DFT results

1. Ba₇Cl₂F₁₂ (space group P6̄), holes: r²SCAN + spin-orbit coupling (remark: The holes are so heavy that they may hop rather than move in bands, which the calculation assumes) Seebeck coefficient S at T = 300 K and doping concentration 1e+18 cm⁻³ 681 μV K⁻¹, Seebeck coefficient S at T = 300 K and doping concentration 1e+19 cm⁻³ 483 μV K⁻¹, Seebeck coefficient S at T = 300 K and doping concentration 1e+20 cm⁻³ 284 μV K⁻¹, Seebeck coefficient S at T = 300 K and doping concentration 1e+21 cm⁻³ 87 μV K⁻¹
2. SrAlH₅ (space group Pbcm), at 300 K: r2SCAN upper cut-off frequency enclosing 50% of the integrated spectral thermal conductivity κ(ω) 62 1/cm, upper cut-off frequency enclosing 90% of the integrated spectral thermal conductivity κ(ω) 232 1/cm
3. Hg₂P₂Se₆ (space group C2/c), bromine-on-selenium substitution, site 8f at 0.21 0.11 0.16: r²SCAN+rVV10 with HSE06 band edges E_ZPL (hole capture, initial charge -1) 0.96 eV, Franck-Condon shift dFC for capture of a hole by a center of charge -1 0.54 eV, mean phonon energy ħω for hole capture at q = -1 13 meV, lower limit of the Huang-Rhys parameter for hole capture at q = -1 40.6, classical activation barrier to radiationless hole capture at a centre of charge -1 0.08 eV, vertical emission energy for radiative hole capture by the -1 state 0.42 eV
4. Zr₆IrSe₂ (space group P6̄2m): r2SCAN ρλ figure of merit along the worst transport axis 51.5 ×10⁻¹⁶ Ω m²
5. (001)-oriented La₂MgIn₈ surface (space group P4/mmm), a half-occupied layer of Mg termination above 2 In: r2SCAN out-of-plane displacement of outer magnesium atoms (positive away from the slab centre) -0.20 Å
6. NiPdSn₄ (space group P4/mmm): r2SCAN ρλ figure of merit along the worst transport axis 13.2 ×10⁻¹⁶ Ω m²
7. BaLa₂O₄ (space group Fd3̄m): r2SCAN electron-phonon coupling strength calculated with r2SCAN for 0.1 added electrons per atom 1.21, α²F-weighted log-average phonon energy from r2SCAN with 0.1 excess electrons per atom 13.2 meV, r2SCAN superconducting transition temperature from anisotropic theory with 0.1 added electrons per atom 14.5 K, Tc at 0.1 e/atom electron doping (r2SCAN) 14.2 K
8. BaAg2SnSe2S2 (space group C2): r²SCAN+rVV10 distance to the convex hull 5 meV/atom, cohesive energy 3.84 eV/atom, crystal density 5.49 g/cm3, E_form (SOC) -0.891 eV/atom
9. Cs₂O₂ (space group Immm), oxygen vacancy, in the growth that favours it most: r²SCAN+rVV10 with HSE06 band edges formation energy for EF in the middle of the band gap 0.20 eV
10. Sn₂(SO₄)₃ (space group P1̄), chlorine-on-oxygen substitution, site 2i at 0.32 0.39 0.86, in the growth that favours it most: r²SCAN+rVV10 with HSE06 band edges formation energy for EF in the middle of the band gap 2.12 eV
11. Na2V3F8 (space group C2/m): r²SCAN+U mean atomic volume 14 A^3/atom
12. C₁₁H₁₄N₂O₄ (space group P2₁): r²SCAN+rVV10 shifted to the HSE06 gap direct absorption onset at α = 1 μm⁻¹ 2.89 eV, theoretical blueshift of the absorption onset from the bandgap 0.00 eV, direct absorption onset at α = 10 μm⁻¹ 2.91 eV, linear absorption coefficient (direct transitions, 589 nm) 0.00 per μm, η_max of an ideal 0.5 μm thick solar cell (direct transitions only) 4.4 %
13. CaPd₂Ge₂ (space group I4/mmm): r2SCAN ħω_p 5.47 eV, root-mean-square Fermi velocity 6.58 ×10⁵ m/s, ρ0λ product 11.2 ×10⁻¹⁶ Ω m², lowest Drude plasma frequency 5.28 eV, highest plasma frequency ωp in any direction 5.84 eV, electrical resistivity times electron mean free path (ρ·λ) for transport along the best axis 11.0 ×10⁻¹⁶ Ω m²
14. LaCuSnS3 (space group P21/m), -1% biaxial strain in the (001) plane: HSE06 theoretical direct gap Eg,dir 2.196 eV
15. ZnAl2GeN4 (space group I-42m): r2SCAN electron Fröhlich coupling constant 0.580, Eb (electron polaron) 58 meV, electron-polaron mass m_pol 0.31 m_0, Fröhlich coupling constant α for holes 1.29, polaron binding energy for holes 129 meV
16. orthorhombic Mo₂C(010) contact on cubic C(110), fit 2: r²SCAN+rVV10 with HSE06 band edges (remark: this method failed a lab check: a barrier's change between two metals on one substrate) n-type Schottky barrier 4.44 eV, p-type Schottky barrier 0.869 eV
17. Sn5Se4S (space group I4/mmm): r²SCAN+rVV10 real relative permittivity (n² − k²) at 633 nm 16, imaginary part of the dielectric constant at a wavelength of 633 nm 39
18. h-YMnO₃ (space group P6₃cm): HSE06 theoretical direct band gap 2.59 eV; vs lab value: optical gap = 1.28 eV (hexagonal, single crystal, 298 K, absorption edge)
19. K3MoO3(PO4) (space group C2/m), at 300 K: r2SCAN upper cut-off frequency enclosing 50% of the integrated spectral thermal conductivity κ(ω) 43 1/cm
20. Ag₂ReF₇ (space group C2/c): r2SCAN formation enthalpy -1.9 eV/atom
21. In5PAs4 (space group Imm2), +0.75% biaxial strain in the (100) plane: PBEsol strain energy 0.851 meV/atom, mean in-plane normal stress in the tension-positive convention 0.841 GPa
22. ScTiSnC (space group P6₃mc): r2SCAN Ti NQCC (absolute value) 9.59 MHz, highest nuclear quadrupole resonance frequency of titanium 2.06 MHz, Sn-site Vzz -33.1 ×10²¹ V/m², electric field gradient asymmetry η at the tin nucleus 0.00, C-site Vzz 0.29 ×10²¹ V/m², electric field gradient asymmetry η at the carbon nucleus 0.00
23. Rb₂CuScCl₆ (space group Fm3̄m): r²SCAN+rVV10 distance to the convex hull 16 meV/atom, cohesive energy 3.88 eV/atom, crystal density 3.31 g/cm3
24. Mo₃PtN (space group Pm3̄m): r2SCAN mean atoms-in-molecules (AIM) basin volume for Mo 13.2 Å^3, mean atoms-in-molecules (AIM) basin volume for Pt 20.2 Å^3, mean atoms-in-molecules (AIM) basin volume for N 7.9 Å^3